DFT results

* Ag7ZnAl4 (C2/m): r²SCAN cell volume (24 atoms) 388.8 Å³
* W3Ta4ZrC8 (R3m, No. 160): PET-MAD-S 1.6 (machine-learned potential) unit cell volume (hexagonal axes) 530.4 Å³, number of formula units Z 3, volume per atom 11.05 Å³
* K2GeF6 (P-3m1, No. 164): r²SCAN volume of the unit cell 125.8 Å³, number of atoms in the cell 9, volume per atom 13.97 Å³
* CaB2C6 (Cccm, No. 66): r²SCAN cell volume 414.4 Å³, number of formula units Z 4, volume per atom 11.51 Å³
* Hg4Mg4RbCsAs6 (Fmmm, No. 69): PBEsol conventional cell volume 1670 Å³, number of atoms in the cell 64, volume per atom 26.10 Å³
* Au2Ba (P6/mmm, No. 191): PET-OMat-S (machine-learned potential) volume of the unit cell 88.15 Å³, number of formula units Z 1
* MoLi2O4 (R-3, No. 148): vdW-DF2 unit cell volume (hexagonal axes, Z = 18) 1777 Å³
* Na5HF4 (C2/m, No. 12): HSE06 cell volume (Z = 2) 254.5 Å³, volume per atom 12.73 Å³
* TlMoO6P (Fddd, No. 70): r²SCAN cell volume V (144 atoms) 2161 Å³
* PtHfS4 (C2/m, No. 12): r2SCAN+D3(BJ) unit-cell volume 503.1 Å³, number of atoms in the cell 24
* AgYSr2Te4 (P2/m, No. 10): r2SCAN+SOC volume of the unit cell (Z = 1) 266.3 Å³
* Ru3Nb2La (P4/mmm, No. 123): HSE06 volume of the conventional unit cell 106.8 Å³, number of atoms in the cell 6
* Ca2Pd2Si (C2/c): r²SCAN volume of the conventional unit cell (20 atoms) 416.4 Å³
* AlMnY (Imma, No. 74): r²SCAN unit-cell volume 241.8 Å³, number of atoms in the cell 12
* Ti7HfRa8O24 (I4mm, No. 107): r²SCAN volume of the conventional unit cell 1117 Å³, number of atoms in the cell 80
* AlAg3La2 (Fmmm, No. 69): r²SCAN conventional cell volume 1176 Å³, number of atoms in the cell 48, volume per atom 24.50 Å³